DFT results

[r2SCAN+rVV10] ZnGaAsS (R3m), (11-20) surface plane: surface semilocal EA = 3.75 eV, surface ionization potential (semilocal DFT) = 5.30 eV
[r2SCAN] BaSiO₃ (C2/c), (10-1) surface plane: surface semilocal EA = 1.39 eV, surface ionization potential (semilocal DFT) = 6.59 eV
[r2SCAN+rVV10] CsBiCdTe3 (Cmcm), (010) surface: surface semilocal EA = 2.15 eV, surface ionization potential (semilocal DFT) = 3.18 eV
[r2SCAN] Sr₆BiAl(BO₃)₆ (R-3), (3-2-12) surface plane (remark: about 0.3 eV less on a face of like energy): surface semilocal EA = 1.17 eV, surface ionization potential (semilocal DFT) = 5.94 eV
[r2SCAN+rVV10] rhombohedral Al₄C₃ (R-3m), (0001) surface plane: surface semilocal EA = 2.49 eV, surface ionization potential (semilocal DFT) = 4.17 eV